First-principles data

Q: What does LDA give for orthorhombic CaSe3Sn2 (Immm, no. 71)?
A: The volume of the conventional unit cell is 307.6 Å³, the number of atoms in the cell is 12 and the volume per atom is 25.64 Å³.

Q: What does r2SCAN+U give for hexagonal GaO3V (P63/mmc, no. 194)?
A: The volume of the conventional unit cell is 103.8 Å³, the number of formula units Z is 2 and the volume per atom is 10.38 Å³.